Simulation summary

r2SCAN meta-GGA predicts that TmAgSi (space group #189) has a N(E_F) of 0.13 per eV per atom.